Computed values

Task: estimate the RPA, on RPBE's structures result for a (001)-oriented Be$_2$AuCu$_2$ surface (I4/mmm, no. 139) (sites: 2).
Answer: adsorption energy of CO in the random phase approximation -0.61 eV